Calculated properties

At the r²SCAN+SOC level, W5Ag3 in Immm shows a volume of the unit cell (16 atoms) of 259.6 Å³. According to r²SCAN+rVV10, C8H8N18O8 in P-1 has a unit cell volume (42 atoms) of 412.9 Å³. At the PBE0 level, KAsF6 (potassium hexafluoroarsenate) in Fm-3m shows a volume of the unit cell of 683.5 Å³, a number of formula units Z of 4 and a volume per atom of 21.36 Å³. At the EAM (force field) level, W2CoPt in I4/mmm shows a unit cell volume (8 atoms) of 122.0 Å³. According to SevenNet-0+D3(BJ) (machine-learned potential), CH4N2O in P4/nmm has a conventional cell volume (16 atoms) of 145.7 Å³. According to PBE0, Cd3Al2Si3O12 in Ia-3d has a unit cell volume of 1653 Å³, a number of atoms in the cell of 160 and a volume per atom of 10.33 Å³. At the PET-OMat-S (machine-learned potential) level, La3PdAl3Si2 in P-62m shows a volume of the unit cell (Z = 1) of 200.1 Å³. At the GGA-PBE level, ZnPbSSe in R3m shows a volume of the unit cell (hexagonal axes) of 328.6 Å³ and a number of formula units Z of 3.